DFT results

Crystal  Space group  Functional  Reflectivity at 450 nm [%]  Reflectivity at 550 nm [%]  Reflectivity at 633 nm [%]  Reflectivity at 650 nm [%]
D019 TiCo3  P63/mmc  r2SCAN  64  62  58  57
Y$_{3}$ZrP$_{4}$  #65  r2SCAN  39  38  35  34
BaSrNi2P2  P-3m1  r2SCAN  25  51  52  51
Ni$_{3}$PtO  #221  r2SCAN  49  57  60  61
MgNb$_{2}$C  #194  r2SCAN  42  52  53  53
TaCoRu  #194  r2SCAN  54  58  57  57
Ti$_{2}$CAs  #160  r2SCAN  47  48  50  51
SrCaAu2Sb2  P-3m1  r2SCAN+rVV10  50  52  50  50
Pd$_{4}$Al$_{3}$Si  #146  r2SCAN  48  52  50  48
HfTaC  #62  r2SCAN  43  47  48  48
Zr$_{2}$Zn$_{3}$  #127  r2SCAN  50  61  58  58
La$_{2}$Au$_{3}$InAl$_{4}$  #115  r2SCAN  50  51  50  50
SrPtGe  #198  r2SCAN  48  44  51  51
LaZnAl$_{2}$  #62  r2SCAN  56  55  52  52
AgPd2Te3  P-3m1  r2SCAN  61  58  63  63
CaSn$_{3}$  #99  r2SCAN  78  81  80  80